First-principles data

crystal & symmetry & functional & remark & result \\
\hline
L10 NiFe & P4/mmm & SCAN+rVV10 & - & net magnetic moment 3.48 μB/formula unit \\
SrCuMnTe₃ & P2₁/m & DFT (LDA) & - & net magnetic moment 4.12 μB/formula unit \\
Tl₂Pb(SeO₄)₂ & R3̄m & DFT (r2SCAN) & - & magnetic moment per formula unit 0.00 μB \\
Co3SnN & Fd-3m & DFT (r2SCAN) & - & magnetic moment per formula unit 0.00 μB \\
Ti₄MoCu₃ & P4/mmm & DFT-PBEsol & doubtful; other calculations of this phase find no net moment & magnetic moment 1.75 μB/formula unit \\
SnF2 & C2/c & HSE06+D3 & - & magnetic moment 0.00 μB/formula unit \\
ErPd₂Si₂ & I4/mmm & DFT (r2SCAN) & 4f moments left out & total spin moment per formula unit 0.00 μB \\
Co₅ZnGe₃ & P6₃/mcm & DFT (r2SCAN) & - & magnetic moment per formula unit 4.53 μB \\
SrSi₆N₈ & Imm2 & hybrid DFT (HSE06) & - & magnetic moment 0.00 μB/formula unit \\
NaTiO(BO₃) & P6̄c2 & DFT (r2SCAN) & - & net moment 0.00 μB/formula unit \\
Ni₉CdIn₂ & P3̄m1 & HISS & doubtful: the cell isn't fully relaxed; another spin order may be lower & magnetic moment per formula unit 8.63 μB \\
Sr15LaBi12Br4 & Im-3m & DFT (LDA) & - & magnetic moment per formula unit 0.00 μB \\